Simulation summary

* Nb6Pd3Au in Amm2: DFT (PBEsol) unit cell volume 332.0 Å³, number of formula units Z 2
* zinc-blende CdTe in F-43m: CHGNet 0.3.0+D3(BJ) (machine-learned potential) unit-cell volume 277.3 Å³, number of atoms in the cell 8
* BaPd4Sb4 in I4/m: DFT (r2SCAN) cell volume V (18 atoms) 409.1 Å³
* Cl4Cs2Si in #62: r2SCAN+rVV10 conventional cell volume 938.0 Å³, number of formula units Z 4
* Sr2ZnGa3Ge4 in P-4m2: DFT (r2SCAN) unit cell volume (10 atoms) 214.3 Å³
* Al2Na4Sc2Se5Te3 in #8: DFT (r2SCAN) conventional cell volume 782.1 Å³, number of atoms in the cell 32, volume per atom 24.44 Å³
* O2Ti in #62: DFT (PBEsol) volume of the conventional unit cell 198.1 Å³, number of atoms in the cell 12, volume per atom 16.51 Å³
* Ba2O6SnZr in #123: DFT (PBEsol) cell volume V 144.3 Å³, number of atoms in the cell 10